Simulation summary

tetragonal BaTiO3(100) covered by Ag2F(10-10) | r²SCAN+rVV10 (remark: this method failed a lab check: work of separation) | work of separation: 1.42 J/m²
C2/c Ba2ZnO3(001) on P4mm BaTiO3(100) | r²SCAN+rVV10 | work of separation: 2.44 J/m² | shortest distance across: 1.82 Å | interface dipole: -2.80 eV
RuIn3(101) covered by triclinic HfZrO4(101) [baddeleyite (-101)], fit 4 | r²SCAN+rVV10 | work of separation: 1.37 J/m² | shortest distance across: 2.24 Å | interface dipole: -0.585 eV
SbI3(10-11) covered by NaF(100) | r²SCAN+rVV10 | work of separation: 0.128 J/m² | shortest distance across: 3.09 Å | interface dipole: -0.343 eV
MgF2(100) covered by MgTe(10-10) | r²SCAN+rVV10 | work of separation: 0.42 J/m² | shortest distance across: 2.00 Å | interface dipole: 0.17 eV
BeO(10-10) covered by BAsO4(100) | r²SCAN+rVV10 | work of separation: 0.35 J/m² | shortest distance across: 1.93 Å
Hf(10-11) covered by Tl(0001) | r²SCAN+rVV10 | work of separation: 2.24 J/m² | shortest distance across: 2.98 Å | contact potential: -0.28 eV
CuZn(110) on VN(110) (rock salt structure) | r²SCAN+rVV10 | work of separation: 2.74 J/m² | work of adhesion (at most twice the metal's surface energy): 2.74 J/m² | contact angle: 46 degrees | spacing: 2.06 Å
PtSi(101) covered by ScSi(010) | r²SCAN+rVV10 | work of separation: 3.11 J/m² | shortest distance across: 2.41 Å | contact potential: -2.44 eV
P-6m2 GaSe(0001) on I4/mmm Sr3Ti2O7(001) | r²SCAN+rVV10 | work of separation: 0.32 J/m² | shortest distance across: 3.20 Å | interface dipole: 0.38 eV
Cs2Se3(010) covered by rhombohedral CuAlO2(01-12) | r²SCAN+rVV10 | work of separation: 0.484 J/m² | shortest distance across: 2.67 Å | interface dipole: 2.71 eV
C2/m Ni3Sn4(001) on Fm-3m Al(100) | r²SCAN+rVV10 | work of separation: 2.29 J/m² | shortest distance across: 2.49 Å | contact potential: 0.152 eV
Fm-3m CaO(100) on R-3c Al2O3(0001) | r²SCAN+rVV10 | work of separation: 1.84 J/m² | shortest distance across: 1.77 Å | interface dipole: -0.376 eV
ScAlN2(110) [wurtzite (10-10)] covered by SrBi2O4(100) | r²SCAN+rVV10 | work of separation: 1.03 J/m² | shortest distance across: 1.87 Å | interface dipole: -0.75 eV
RuAl(110)/Al-terminated 211 MAX-type V2AlC(0001) interface | r²SCAN+rVV10 (remark: this method failed its lab check) | work of separation: 4.09 J/m² | work of adhesion (at most twice the metal's surface energy): 4.09 J/m² | contact angle: 59 degrees
SrHfO3(010) covered by hexagonal NbN(10-10) | r²SCAN+rVV10 (remark: this method failed a lab check: work of separation) | work of separation: 1.92 J/m²
LaOF(101) covered by Ag3PSe4(010) | r²SCAN+rVV10 | work of separation: 0.568 J/m² | shortest distance across: 2.30 Å | interface dipole: 0.964 eV
LaOF(001) covered by orthorhombic BaTiO3(100) | r²SCAN+rVV10 | work of separation: 2.05 J/m² | shortest distance across: 1.91 Å | interface dipole: -1.08 eV
TiO2(100) (P4_2/mnm) covered by Hg3S2Cl2(100) | r²SCAN+rVV10 | work of separation: 0.486 J/m² | shortest distance across: 2.16 Å | interface dipole: -0.246 eV
Mo(110)/Ta-terminated TaN(0001) (tungsten carbide type) interface | r²SCAN+rVV10 | work of separation: 6.42 J/m² | work of adhesion (at most twice the metal's surface energy): 6.42 J/m² | contact angle: 25 degrees | spacing: 2.38 Å
R-3m PdCoO2(0001) on P63/mmc V2AlC(0001) | r²SCAN+rVV10 | work of separation: 6.60 J/m² | shortest distance across: 2.60 Å | contact potential: -0.53 eV
P63mc ZnS(10-10) [4H polytype] on Cmc21 K2Se3(110) | r²SCAN+rVV10 | work of separation: 0.33 J/m² | shortest distance across: 2.45 Å | interface dipole: 0.99 eV
Fm-3m LaS(100) on P21/c As2S3(010) | r²SCAN+rVV10 (remark: this method failed a lab check: work of separation) | work of separation: 1.46 J/m²
Mg2SiO4(100) covered by ScAlN2(100) [wurtzite (11-20)] | r²SCAN+rVV10 | work of separation: 1.45 J/m² | shortest distance across: 2.04 Å | interface dipole: 0.767 eV